Simulation summary

AM05 gives CsCl-type TiCo a total magnetic moment per formula unit of 0.00 μB.
r2SCAN+rVV10 predicts that NaBiSn2Te4 (C2/m, #12) has a magnetic moment per formula unit of 0.00 μB.
r²SCAN gives LiScFe2P2 (Pmn21, #31) a net moment of 0.00 μB/formula unit.
r²SCAN predicts that CrMnB3 (Cmcm, #63) (remark: the magnetic order is undecided) has a net magnetic moment of 0.00 μB/formula unit.
HSE06 gives Ti5O9 (P-1) a magnetic moment of 0.00 μB per formula unit.
r2SCAN+rVV10 predicts that BiI3 (Imm2, #44) has a magnetic moment of 0.00 μB/formula unit.
r²SCAN predicts that In3GaS4 (P-6m2, #187) has a total magnetic moment of 0.00 μB per formula unit.
MGGAC gives CrZn8 (I4/mmm) a net magnetic moment of 3.58 μB/formula unit.
r²SCAN gives Ca2IrO4 (Pbca, #61) a net magnetic moment of 0.00 μB/formula unit.
r²SCAN predicts that Mn2FeSi (P4/mmm, #123) (remark: doubtful: it relaxed to a cell whose proportions differ from the given one's by over 8%; another spin order may be lower) has a total spin moment of 8.03 μB/formula unit.
r2SCAN+rVV10 predicts that WOF4 (I4, #79) has a magnetic moment of 0.00 μB per formula unit.
r²SCAN predicts that Ag2BiCuAl4O12 (P-1, #2) (remark: the magnetic order is undecided) has a M_tot of 2.0 μB per formula unit.
LDA gives LaCoSn (P4/nmm, #129) a magnetic moment of 0.49 μB per formula unit.
r2SCAN+U gives olivine MgCoSiO4 a net magnetic moment of 0.00 μB per formula unit.
r2SCAN+D4 predicts that As2O3 (C2, #5) has a total magnetic moment per formula unit of 0.00 μB.
r²SCAN gives Pd3Pt2Fe3 (R-3m, #166) (remark: not the ground state) a magnetic moment per formula unit of 11.22 μB.
r2SCAN+rVV10 predicts that SrBeI4 (I41/a, #88) has a magnetic moment of 0.00 μB/formula unit.
r²SCAN predicts that Nb4BeC2 (Cmcm, #63) has a net magnetic moment of 0.00 μB/formula unit.
r2SCAN+U gives NaNiInF6 (P312, #149) (remark: the magnetic order is undecided) a magnetic moment of 2.00 μB per formula unit.
r2SCAN-L predicts that C40 TaSi2 (P6422) has a net magnetic moment of 0.00 μB/formula unit.
r²SCAN predicts that CsBaPtAu (Pmmn) has a M_tot of 0.00 μB per formula unit.
r2SCAN+rVV10 gives Sr2Ca2P2O (I4/mmm, #139) a magnetic moment of 0.00 μB per formula unit.
OFR2 gives MgNi3F8 (R-3m, #166) a total spin moment per formula unit of 6.0 μB.
HSEsol predicts that CuPt-ordered Ga2AsP has a net moment of 0.00 μB/formula unit.